double perovskite Sr<sub>2</sub>CuOsO<sub>6</sub> by r2SCAN+U => energy above the convex hull 12 meV atom⁻¹, total DOS at the Fermi energy 0.42 per eV per atom, unrenormalised electronic heat capacity coefficient 9.9 mJ/(mol K²), density ρ 7.09 g/cm3, ΔE<sub>f</sub> with SOC -2.053 eV/atom